DFT results

SrTiO3 in R-3c, holes; r2SCAN + spin-orbit coupling; Seebeck coefficient at 900 K (doping 1e+18 per cm³): 853 μV/K; Seebeck coefficient at 900 K (doping 1e+19 per cm³): 655 μV/K; Seebeck coefficient at 900 K (doping 1e+20 per cm³): 456 μV/K; Seebeck coefficient at 900 K (doping 1e+21 per cm³): 258 μV/K